DFT results

compound; space group; case; functional; remark; result
AgIn3As2S2; P-4m2; electrons; HSE06 + spin-orbit coupling; -; "highest power factor normalised by the relaxation time at 300 K 1.1 ×10¹⁰ W/(m K² s); highest power factor normalised by the relaxation time at 600 K 2.9 ×10¹⁰ W/(m K² s); highest power factor normalised by the relaxation time at 900 K 5.3 ×10¹⁰ W/(m K² s)"
Sr₆HfO₈; Fm3̄m; conduction electrons; HSE06 + spin-orbit coupling; -; "maximum power factor divided by relaxation time at 300 K with a Seebeck coefficient magnitude of at least 100 μV/K 2.8 ×10¹⁰ W/(m K² s); maximum power factor divided by relaxation time at 600 K with a Seebeck coefficient magnitude of at least 100 μV/K 11 ×10¹⁰ W/(m K² s)"
Sr₆TeSe₅; C2/m; p-type conduction; HSE06 + spin-orbit coupling; -; "highest power factor normalised by the relaxation time at 300 K 6.1 ×10¹⁰ W/(m K² s); highest power factor normalised by the relaxation time at 600 K 16 ×10¹⁰ W/(m K² s); highest power factor normalised by the relaxation time at 900 K 24 ×10¹⁰ W/(m K² s)"
BaCuAs; P6₃/mmc; conduction electrons; r²SCAN + spin-orbit coupling; The undoped crystal's own electrons and holes change the coefficient by 10 μV/K or more up to 10²⁰ per cm³ at 300 K, up to 10²⁰ at 600 K and up to 10²¹ at 900 K, and the second set's often at heavier doping and lower temperature too. Those values, of which some even have their sign reversed, hang on the overlap, and on giving electrons and holes the same relaxation time. r2SCAN can close a real gap. HSE06 gives these bands a gap of 0.10 eV; "highest power factor normalised by the relaxation time at 300 K 4.0 ×10¹⁰ W/(m K² s); highest power factor normalised by the relaxation time at 600 K 15 ×10¹⁰ W/(m K² s); highest power factor normalised by the relaxation time at 900 K 29 ×10¹⁰ W/(m K² s)"
Ca4Al6O12S; I-43m; electrons; HSE06 + spin-orbit coupling; -; "highest power factor normalised by the relaxation time at 300 K 2.8 ×10¹⁰ W/(m K² s); highest power factor normalised by the relaxation time at 600 K 7.7 ×10¹⁰ W/(m K² s); highest power factor normalised by the relaxation time at 900 K 14 ×10¹⁰ W/(m K² s)"
SrB₂C₂; I4/mcm; p-type conduction; r²SCAN + spin-orbit coupling; The undoped crystal's own electrons and holes change the coefficient by 10 μV/K or more up to 10¹⁸ per cm³ at 600 K and up to 10¹⁹ at 900 K, and the second set's often at heavier doping and lower temperature too. Those values hang on the gap, and on giving electrons and holes the same relaxation time. r2SCAN usually makes a gap too narrow. HSE06 gives these bands a gap of 0.85 eV; maximum power factor divided by relaxation time at 300 K with a Seebeck coefficient magnitude of at least 100 μV/K 19 ×10¹⁰ W/(m K² s)
ordered HfSe₁.₅S₀.₅; P3̄m1; p-type conduction; HSE06 + spin-orbit coupling; -; "highest power factor normalised by the relaxation time at 300 K 9.0 ×10¹⁰ W/(m K² s); highest power factor normalised by the relaxation time at 600 K 24 ×10¹⁰ W/(m K² s); highest power factor normalised by the relaxation time at 900 K 39 ×10¹⁰ W/(m K² s)"
GeSiS4; I-4; electrons; r²SCAN + spin-orbit coupling; -; "highest power factor normalised by the relaxation time at 300 K 4.5 ×10¹⁰ W/(m K² s); highest power factor normalised by the relaxation time at 600 K 12 ×10¹⁰ W/(m K² s); highest power factor normalised by the relaxation time at 900 K 21 ×10¹⁰ W/(m K² s)"